Computed values

1. GeAs4Se7 (P-3m1): r²SCAN+rVV10 splitting of the top two valence bands 0.13 eV